Calculated properties

- YGaTe$_{3}$ (Cmc2$_{1}$, No. 36): r2SCAN+rVV10 calculated minimum direct band gap 0.664 eV
- Ga$_{2}$AlP$_{3}$ (Cc, No. 9): vdW-DF-cx calculated minimum direct band gap 1.877 eV